DFT results

1. Mg$_{2}$ZnRuO$_{6}$ (space group R3): DFT (r2SCAN) Zn 3d PDOS at E$_{F}$ (states/eV/Zn atom) 0.072, Ru 4d PDOS at E$_{F}$ (states/eV/Ru atom) 1.02, O 2p PDOS at E$_{F}$ (states/eV/O atom) 0.30
2. WNiPd (space group Cmcm): DFT (r2SCAN) W 5d PDOS at E$_{F}$ (states/eV/W atom) 0.77, Ni 3d PDOS at E$_{F}$ (states/eV/Ni atom) 0.46, Pd 4d PDOS at E$_{F}$ (states/eV/Pd atom) 0.29
3. Hf$_{3}$Co$_{8}$Ni (space group R3m): DFT (r2SCAN) Hf 5d PDOS at E$_{F}$ (states/eV/Hf atom) 0.52, Co 3d PDOS at E$_{F}$ (states/eV/Co atom) 0.79, Ni 3d PDOS at E$_{F}$ (states/eV/Ni atom) 0.82
4. Sc$_{3}$IrGa$_{2}$ (space group P4/mmm): DFT (r2SCAN) Sc 3d PDOS at E$_{F}$ (states/eV/Sc atom) 0.37, Ir 5d PDOS at E$_{F}$ (states/eV/Ir atom) 0.69, Ga 4s PDOS at E$_{F}$ (states/eV/Ga atom) 0.036, Ga 4p PDOS at E$_{F}$ (states/eV/Ga atom) 0.16